Calculated properties

formula, symmetry, theory, remark, result
Mg3HgSTe3, P3m1, PBEsol, -, cell volume V 246.1 Å³; number of formula units Z 1
HfVN2, R-3m, PET-OMAD-S (machine-learned potential), -, "cell volume V (hexagonal axes, 12 atoms) 119.4 Å³; volume per atom 9.953 Å³"
Ca, Im-3m, r²SCAN, -, cell volume V (2 atoms) 86.46 Å³
V2SiGe, Pmc21, PBEsol, -, cell volume V 108.8 Å³; number of formula units Z 2; volume per atom 13.60 Å³
KLaHfTiO6, F-43m, r²SCAN, -, cell volume V (Z = 4) 511.5 Å³
TiNiCo2, P4/mmm, mBEEF, doubtful, cell volume V 46.37 Å³; number of formula units Z 1
Ba2Sb, Fm-3m, HISS+SOC, -, cell volume V (Z = 4) 556.8 Å³
In3GaSb4, Pm, PET-MAD-S 1.6+D3(BJ) (machine-learned potential), -, cell volume V 263.0 Å³; number of formula units Z 1
SnNi3, Pmmn, PET-OMat-S (machine-learned potential), -, cell volume V (8 atoms) 103.3 Å³
ZrTi2S2Se4, C2/m, rVV10, -, cell volume V 410.1 Å³; number of atoms in the cell 18; volume per atom 22.78 Å³
Ca48Ge7MoO64, Fm-3m, r²SCAN, -, cell volume V 6662 Å³; number of formula units Z 4
SbSe2, P-1, HSE06+D3, -, cell volume V 170.9 Å³; number of atoms in the cell 6; volume per atom 28.49 Å³
CsAgC2, P42/mmc, PBEsol, -, cell volume V (8 atoms) 235.5 Å³; volume per atom 29.44 Å³
Lu2ZnSi, P4/mmm, PBEsol, -, cell volume V (4 atoms) 78.04 Å³
In2GaAl3N6, Cm, PBEsol, -, cell volume V (24 atoms) 291.1 Å³
TiSiN2O, Cm, SevenNet-0 (machine-learned potential), -, cell volume V (20 atoms) 268.3 Å³; volume per atom 13.42 Å³
SrAgSi, P63/mmc, r²SCAN, -, cell volume V 151.6 Å³; number of formula units Z 2
Pb3Cd2Se5, R-3m, PBEsol, -, cell volume V (hexagonal axes) 775.0 Å³; number of formula units Z 3
Sr5Ga2Ge, I4/mcm, r²SCAN, -, cell volume V (32 atoms) 1090 Å³
α-germanium telluride, -, PBEsol, -, "cell volume V (hexagonal axes, 6 atoms) 157.1 Å³"
β-lead fluoride, -, PW91, -, cell volume V (12 atoms) 213.6 Å³
La3Au3PbSn2, P63mc, r²SCAN, -, cell volume V (Z = 2) 503.5 Å³; volume per atom 27.97 Å³
CsCu2I3, Cmcm, vdW-DF3-opt2, -, cell volume V 810.7 Å³; number of atoms in the cell 24
Sc3Ni2Cu3, P-62m, PET-OMat-S (machine-learned potential), -, cell volume V 125.7 Å³; number of formula units Z 1
B1 yttrium arsenide, -, r²SCAN, -, cell volume V 197.4 Å³; number of atoms in the cell 8
TiNbSn2As2, P4mm, BEEF-vdW, -, cell volume V (6 atoms) 122.4 Å³
Ag2HgPbS2Se2, Fmm2, r²SCAN, -, cell volume V 869.0 Å³; number of atoms in the cell 32
ScTiNiSi2, Pmmn, r²SCAN, -, cell volume V 149.0 Å³; number of formula units Z 2
Sr2Zn4AlSn3, P-4m2, PET-MAD-S 1.6 (machine-learned potential), -, cell volume V (10 atoms) 231.0 Å³
Mo5RuRhAl, Pmm2, PET-OMat-S (machine-learned potential), -, cell volume V 120.9 Å³; number of formula units Z 1
Sc2MoO6, P42/mnm, PBE0, -, cell volume V 208.6 Å³; number of formula units Z 2
BaSb2, P6/mmm, PET-MAD-S 1.6 (machine-learned potential), -, cell volume V (Z = 1) 110.1 Å³; volume per atom 36.71 Å³